Simulation summary

Within r2SCAN, AuPdIn in #12 is found to have an Au-site bond length averaged over the 12 nearest neighbours of 2.929 angstrom.
CoAu3In2 in Cm was studied in PBEsol, where its Au-site bond length averaged over the 12 nearest neighbours equals 3.018 angstrom.